At the PBE level, cubic Cs2SnI6 (cesium tin(IV) iodide) [No. 225] shows a unit-cell volume (Z = 4) of 1747 Å³ and a volume per atom of 48.52 Å³. According to PBEsol, tetragonal K2CN2 (potassium cyanamide) [No. 139] has a unit-cell volume (Z = 2) of 237.0 Å³ and a volume per atom of 23.70 Å³. According to PBE+U, Mg2FeZn2O5 [C2/m] has a unit-cell volume (Z = 2) of 201.0 Å³. According to HSE06+D3, monoclinic lithium manganese fluoride LiMnF4 [No. 14] has a unit-cell volume (12 atoms) of 129.6 Å³. At the r2SCAN level, Mg8IrCu2 [C2/m] shows a unit-cell volume (Z = 2) of 399.1 Å³. According to PET-OMAD-S (machine-learned potential), PbCd2Se3 [Imm2] has a unit-cell volume (12 atoms) of 375.7 Å³. At the r2SCAN level, VW4Mo4 [Fmmm] shows a unit-cell volume (Z = 4) of 557.3 Å³. According to vdW-DF2, Fe2O3 [R-3c] has a unit-cell volume (hexagonal axes) of 281.1 Å³ and a number of formula units Z of 6. At the PET-OMat-S (machine-learned potential) level, rhombohedral Cd6P3As [No. 166] shows a unit-cell volume (hexagonal axes, 30 atoms) of 758.7 Å³. At the r2SCAN level, Ca2Mn2O5 [Pbam] (remark: not the ground state) shows a unit-cell volume of 207.6 Å³ and a number of formula units Z of 2. At the vdW-DF2 level, hexagonal nickel tantalum phosphide NiTaP2 [No. 194] shows a unit-cell volume (Z = 2) of 123.4 Å³. At the r2SCAN+rVV10 level, tetragonal Ta-Ga-Al compound Ta2Ga5Al [No. 119] shows a unit-cell volume of 247.5 Å³, a number of formula units Z of 2 and a volume per atom of 15.47 Å³. At the WC level, triclinic potassium tin sulfide KSnS3 [No. 2] shows a unit-cell volume of 273.5 Å³ and a number of formula units Z of 2. At the rev-vdW-DF2 level, cubic SnO (tin monoxide) [No. 216] shows a unit-cell volume (8 atoms) of 161.3 Å³ and a volume per atom of 20.16 Å³. According to PET-OMAD-S (machine-learned potential), Al7PAs5Sb [R3m] has a unit-cell volume (hexagonal axes, Z = 3) of 979.4 Å³. At the LDA level, cubic Ru (ruthenium) [No. 225] shows a unit-cell volume of 52.24 Å³ and a number of atoms in the cell of 4. At the r2SCAN level, rhombohedral copper cobalt fluoride CuCoF6 [No. 148] shows a unit-cell volume (hexagonal axes) of 253.9 Å³ and a number of atoms in the cell of 24. At the optB88-vdW level, Cu9Zn2Ge [P4/mmm] shows a unit-cell volume (12 atoms) of 151.1 Å³ and a volume per atom of 12.59 Å³. At the r2SCAN+rVV10 level, tetragonal lithium manganese arsenide LiMnAs [No. 129] shows a unit-cell volume of 107.5 Å³ and a number of formula units Z of 2. According to HSE06, ZrTi4Co [P4/mmm] has a unit-cell volume (6 atoms) of 102.2 Å³ and a volume per atom of 17.03 Å³. According to PBE, orthorhombic barium iron sulfide BaFe2S3 [No. 63] has a unit-cell volume of 483.4 Å³, a number of formula units Z of 4 and a volume per atom of 20.14 Å³. According to PBE, Pb2ZrRuO6 [Pmm2] has a unit-cell volume (Z = 1) of 138.1 Å³ and a volume per atom of 13.81 Å³. According to PBEsol, Al5InGa2N2As6 [Pm] has a unit-cell volume of 312.9 Å³, a number of formula units Z of 1 and a volume per atom of 19.56 Å³. At the MACE-MPA-0 (machine-learned potential) level, orthorhombic SiGe [No. 25] shows a unit-cell volume of 173.7 Å³ and a number of formula units Z of 4.